compound; space group; method; total magnetization [μB per formula unit]
orthorhombic BeAgZr; Cmcm, orthorhombic; r2SCAN; 0.00
MnNiCu2; I4/mmm; r2SCAN; 4.40